Within DFT (r2SCAN), rhombohedral Sr3HoRhO6 (space group R-3c) is found to have a r.m.s. amplitude of thermal vibration of O along the c-axis at T = 298 K of 0.074 Å and an rms displacement of O perpendicular to c at 298 K of 0.084 Å.

Within DFT (r2SCAN), trigonal Li2BaMg(PO4)2 (space group P-3) is found to have a r.m.s. amplitude of thermal vibration of P along the c-axis at T = 298 K of 0.067 Å, an rms displacement of P perpendicular to c at 298 K of 0.062 Å, a r.m.s. amplitude of thermal vibration of O along the c-axis at T = 298 K of 0.085 Å and an rms displacement of O perpendicular to c at 298 K of 0.082 Å.

Within DFT (r2SCAN), trigonal MgGeTeO6 (space group P-31c) is found to have a r.m.s. amplitude of thermal vibration of O along the c-axis at T = 298 K of 0.073 Å and an rms displacement of O perpendicular to c at 298 K of 0.069 Å.

Within DFT (r2SCAN), rhombohedral Ca3BiO6 (space group R-3) is found to have a r.m.s. amplitude of thermal vibration of Ca along the c-axis at T = 298 K of 0.095 Å, an rms displacement of Ca perpendicular to c at 298 K of 0.087 Å, a r.m.s. amplitude of thermal vibration of Bi along the c-axis at T = 298 K of 0.081 Å, an rms displacement of Bi perpendicular to c at 298 K of 0.077 Å, a r.m.s. amplitude of thermal vibration of O along the c-axis at T = 298 K of 0.104 Å and an rms displacement of O perpendicular to c at 298 K of 0.095 Å.

orthorhombic BaSrZnS3 (space group Pnma) was studied in r2SCAN+rVV10, where its √⟨u_a²⟩ of Zn at 298 K equals 0.095 Å, its rms displacement u_rms of Zn along [010] at T = 298 K equals 0.102 Å, its r.m.s. amplitude of thermal vibration of Zn along the c-axis at T = 298 K equals 0.097 Å, its √⟨u_a²⟩ of S at 298 K equals 0.093 Å, its rms displacement u_rms of S along [010] at T = 298 K equals 0.096 Å and its r.m.s. amplitude of thermal vibration of S along the c-axis at T = 298 K equals 0.096 Å.

Within DFT (r2SCAN), tetragonal CaCu2Si2 (space group I4/mmm) is found to have a r.m.s. amplitude of thermal vibration of Ca along the c-axis at T = 298 K of 0.087 Å, an rms displacement of Ca perpendicular to c at 298 K of 0.077 Å, a r.m.s. amplitude of thermal vibration of Cu along the c-axis at T = 298 K of 0.081 Å, an rms displacement of Cu perpendicular to c at 298 K of 0.092 Å, a r.m.s. amplitude of thermal vibration of Si along the c-axis at T = 298 K of 0.077 Å and an rms displacement of Si perpendicular to c at 298 K of 0.079 Å.

Within DFT (r2SCAN), double perovskite Sr2GdRuO6 is found to have a √⟨u_a²⟩ of Sr at 298 K of 0.089 Å, an rms displacement u_rms of Sr along [010] at T = 298 K of 0.091 Å, a r.m.s. amplitude of thermal vibration of Sr along the c-axis at T = 298 K of 0.089 Å, a √⟨u_a²⟩ of Gd at 298 K of 0.065 Å, an rms displacement u_rms of Gd along [010] at T = 298 K of 0.065 Å and a r.m.s. amplitude of thermal vibration of Gd along the c-axis at T = 298 K of 0.067 Å.

CuGaGeS4 (space group I-4) was studied in DFT (r2SCAN), where its r.m.s. amplitude of thermal vibration of Cu along the c-axis at T = 298 K equals 0.120 Å, its rms displacement of Cu perpendicular to c at 298 K equals 0.115 Å, its r.m.s. amplitude of thermal vibration of Ga along the c-axis at T = 298 K equals 0.088 Å, its rms displacement of Ga perpendicular to c at 298 K equals 0.097 Å, its r.m.s. amplitude of thermal vibration of Ge along the c-axis at T = 298 K equals 0.086 Å and its rms displacement of Ge perpendicular to c at 298 K equals 0.085 Å.

RuP2O7 (space group P-1) was studied in DFT (r2SCAN), where its √⟨u_a²⟩ of O at 298 K equals 0.094 Å, its rms displacement u_rms of O along [010] at T = 298 K equals 0.096 Å and its r.m.s. amplitude of thermal vibration of O along the c-axis at T = 298 K equals 0.090 Å.

Bi2GeTe4 (space group R-3m) was studied in r2SCAN+rVV10, where its r.m.s. amplitude of thermal vibration of Bi along the c-axis at T = 298 K equals 0.133 Å, its rms displacement of Bi perpendicular to c at 298 K equals 0.112 Å, its r.m.s. amplitude of thermal vibration of Ge along the c-axis at T = 298 K equals 0.147 Å, its rms displacement of Ge perpendicular to c at 298 K equals 0.143 Å, its r.m.s. amplitude of thermal vibration of Te along the c-axis at T = 298 K equals 0.111 Å and its rms displacement of Te perpendicular to c at 298 K equals 0.101 Å.

Within r2SCAN+U, orthorhombic chromium arsenate (space group Pnma) is found to have a √⟨u_a²⟩ of O at 298 K of 0.081 Å, an rms displacement u_rms of O along [010] at T = 298 K of 0.073 Å and a r.m.s. amplitude of thermal vibration of O along the c-axis at T = 298 K of 0.080 Å.

Within DFT (r2SCAN), SrRh4Si3 (space group P4/mmm) is found to have a r.m.s. amplitude of thermal vibration of Sr along the c-axis at T = 298 K of 0.079 Å, an rms displacement of Sr perpendicular to c at 298 K of 0.078 Å, a r.m.s. amplitude of thermal vibration of Rh along the c-axis at T = 298 K of 0.076 Å, an rms displacement of Rh perpendicular to c at 298 K of 0.062 Å, a r.m.s. amplitude of thermal vibration of Si along the c-axis at T = 298 K of 0.089 Å and an rms displacement of Si perpendicular to c at 298 K of 0.069 Å.

tetragonal ordered Mg0.5Cd0.5Se (space group P-4m2) was studied in r2SCAN+rVV10, where its r.m.s. amplitude of thermal vibration of Mg along the c-axis at T = 298 K equals 0.134 Å, its rms displacement of Mg perpendicular to c at 298 K equals 0.132 Å, its r.m.s. amplitude of thermal vibration of Cd along the c-axis at T = 298 K equals 0.144 Å, its rms displacement of Cd perpendicular to c at 298 K equals 0.141 Å, its r.m.s. amplitude of thermal vibration of Se along the c-axis at T = 298 K equals 0.126 Å and its rms displacement of Se perpendicular to c at 298 K equals 0.124 Å.

trigonal BaPtTeO6 (space group P312) was studied in DFT (r2SCAN), where its r.m.s. amplitude of thermal vibration of O along the c-axis at T = 298 K equals 0.101 Å and its rms displacement of O perpendicular to c at 298 K equals 0.088 Å.

orthorhombic LiNdTi2O6 (space group Pmc2_1) was studied in DFT (r2SCAN), where its √⟨u_a²⟩ of Ti at 298 K equals 0.064 Å, its rms displacement u_rms of Ti along [010] at T = 298 K equals 0.064 Å, its r.m.s. amplitude of thermal vibration of Ti along the c-axis at T = 298 K equals 0.061 Å, its √⟨u_a²⟩ of O at 298 K equals 0.077 Å, its rms displacement u_rms of O along [010] at T = 298 K equals 0.076 Å and its r.m.s. amplitude of thermal vibration of O along the c-axis at T = 298 K equals 0.079 Å.

orthorhombic Mg2AlO2(BO3) (space group Pbam) was studied in DFT (r2SCAN), where its √⟨u_a²⟩ of B at 298 K equals 0.059 Å, its rms displacement u_rms of B along [010] at T = 298 K equals 0.059 Å, its r.m.s. amplitude of thermal vibration of B along the c-axis at T = 298 K equals 0.064 Å, its √⟨u_a²⟩ of O at 298 K equals 0.061 Å, its rms displacement u_rms of O along [010] at T = 298 K equals 0.062 Å and its r.m.s. amplitude of thermal vibration of O along the c-axis at T = 298 K equals 0.070 Å.

Within DFT (r2SCAN), rhombohedral Ir3S8 (space group R-3) is found to have a r.m.s. amplitude of thermal vibration of Ir along the c-axis at T = 298 K of 0.056 Å, an rms displacement of Ir perpendicular to c at 298 K of 0.051 Å, a r.m.s. amplitude of thermal vibration of S along the c-axis at T = 298 K of 0.069 Å and an rms displacement of S perpendicular to c at 298 K of 0.063 Å.

orthorhombic scandium vanadate (space group Cmcm) was studied in DFT (r2SCAN), where its √⟨u_a²⟩ of O at 298 K equals 0.092 Å, its rms displacement u_rms of O along [010] at T = 298 K equals 0.094 Å and its r.m.s. amplitude of thermal vibration of O along the c-axis at T = 298 K equals 0.090 Å.

Within DFT (r2SCAN), orthorhombic rubidium hypophosphite (space group Pnma) is found to have a √⟨u_a²⟩ of Rb at 298 K of 0.180 Å, an rms displacement u_rms of Rb along [010] at T = 298 K of 0.162 Å, a r.m.s. amplitude of thermal vibration of Rb along the c-axis at T = 298 K of 0.191 Å, a √⟨u_a²⟩ of H at 298 K of 0.347 Å, an rms displacement u_rms of H along [010] at T = 298 K of 0.294 Å and a r.m.s. amplitude of thermal vibration of H along the c-axis at T = 298 K of 0.301 Å.

Within DFT (r2SCAN), CaB4O7 (space group Pmn21) is found to have a √⟨u_a²⟩ of O at 298 K of 0.062 Å, an rms displacement u_rms of O along [010] at T = 298 K of 0.065 Å and a r.m.s. amplitude of thermal vibration of O along the c-axis at T = 298 K of 0.062 Å.

Within r2SCAN+U, Ca3Mo2O7 (space group Cc) is found to have a √⟨u_a²⟩ of O at 298 K of 0.083 Å, an rms displacement u_rms of O along [010] at T = 298 K of 0.084 Å and a r.m.s. amplitude of thermal vibration of O along the c-axis at T = 298 K of 0.085 Å.

Within DFT (r2SCAN), rhombohedral Co3Ga4 (space group R-3m) is found to have a r.m.s. amplitude of thermal vibration of Co along the c-axis at T = 298 K of 0.073 Å, an rms displacement of Co perpendicular to c at 298 K of 0.072 Å, a r.m.s. amplitude of thermal vibration of Ga along the c-axis at T = 298 K of 0.075 Å and an rms displacement of Ga perpendicular to c at 298 K of 0.077 Å.

Within DFT (r2SCAN), hexagonal dysprosium hexacyanocobaltate (space group P6_3/mmc) is found to have a r.m.s. amplitude of thermal vibration of N along the c-axis at T = 298 K of 0.145 Å and an rms displacement of N perpendicular to c at 298 K of 0.174 Å.

LiAgGa2Te4 (space group I-4) was studied in r2SCAN+rVV10, where its r.m.s. amplitude of thermal vibration of Li along the c-axis at T = 298 K equals 0.179 Å, its rms displacement of Li perpendicular to c at 298 K equals 0.163 Å, its r.m.s. amplitude of thermal vibration of Ag along the c-axis at T = 298 K equals 0.170 Å, its rms displacement of Ag perpendicular to c at 298 K equals 0.165 Å, its r.m.s. amplitude of thermal vibration of Ga along the c-axis at T = 298 K equals 0.121 Å and its rms displacement of Ga perpendicular to c at 298 K equals 0.126 Å.